Calculated properties

compound  symmetry  theory  result
Cu4Zn2Ge2Se5S3  P1  DFT-PBEsol  conventional cell volume 321.7 Å³; number of formula units Z 1
NiPtFeCr  Pmm2, No. 25  DFT-r2SCAN  conventional cell volume (Z = 1) 51.51 Å³
VTiO4  Pmn2_1, No. 31  DFT-PBEsol  conventional cell volume (12 atoms) 130.4 Å³
PdK2As2Se6  P-3, No. 147  r2SCAN+rVV10  conventional cell volume 293.9 Å³; number of formula units Z 1
Al3ScLa2O9  Cmmm, No. 65  SevenNet-0 (machine-learned potential)  conventional cell volume (Z = 2) 318.9 Å³
Sr5Si3  I4/mcm  DFT-PBEsol  conventional cell volume 994.8 Å³; number of formula units Z 4
AgAuZr2  P4mm, No. 99  SevenNet-0 (machine-learned potential)  conventional cell volume 81.02 Å³; number of atoms in the cell 4; volume per atom 20.25 Å³
dolomite MgCaC2O6  -  PET-MAD-S 1.6 (machine-learned potential)  conventional cell volume (hexagonal axes, Z = 3) 319.5 Å³